Within DFT-LDA, monoclinic Ir2PtCoSi4 (space group Pm, #6) is found to have a unit cell volume (Z = 1) of 107.9 Å³ and a volume per atom of 13.48 Å³.
Within DFT (PBEsol), rhombohedral Mg3Pb5S8 (space group R3m, #160) is found to have a unit cell volume (hexagonal axes) of 1388 Å³ and a number of atoms in the cell of 48.
monoclinic K2Ti2O5 (space group C2/c, #15) was studied in r2SCAN+U, where its unit cell volume equals 519.8 Å³ and its number of atoms in the cell equals 36.
Cs2Fe2O(AsO4)2 (space group P-3m1) was studied in r2SCAN+U, where its unit cell volume (15 atoms) equals 247.0 Å³.
tetragonal WAl (space group P4/mmm, #123) was studied in HSE06 hybrid DFT, where its unit cell volume equals 30.51 Å³, its number of formula units Z equals 1 and its volume per atom equals 15.25 Å³.
Within GFN1-xTB (tight binding), rhombohedral GeC (space group R-3m, #166) is found to have a unit cell volume (hexagonal axes, Z = 6) of 155.0 Å³.
Zr2TiVC4 (space group Pmmm) was studied in SevenNet-l3i5 (machine-learned potential), where its unit cell volume (8 atoms) equals 92.25 Å³.
rhombohedral ZrCl (space group R-3m, #166) was studied in DFT-LDA, where its unit cell volume (hexagonal axes, 12 atoms) equals 256.1 Å³ and its volume per atom equals 21.34 Å³.
Within PET-OMat-S (machine-learned potential), tetragonal AgCuCdSnSe4 (space group I-4, #82) is found to have a unit cell volume (Z = 2) of 432.6 Å³ and a volume per atom of 27.04 Å³.
trigonal KInSnCl6 (space group P312, #149) was studied in r2SCAN+rVV10, where its unit cell volume (9 atoms) equals 274.0 Å³.
monoclinic BaSr5Se3Te3 (space group Cm, #8) was studied in r2SCAN+rVV10, where its unit cell volume equals 830.0 Å³ and its number of formula units Z equals 2.
Within DFT (PBEsol), CeRuPO (space group P4/nmm) is found to have a unit cell volume of 124.0 Å³ and a number of atoms in the cell of 8.